DFT results

Compound	Symmetry	System	Theory	Strain energy E_s [meV per atom]	Stress along the uniaxial loading direction (positive for tension) [GPa]
Ca2Ga2O5	Ima2	-2.4% uniaxial strain along [010]	PET-OMAD-S (machine-learned potential)	3.738	-4.055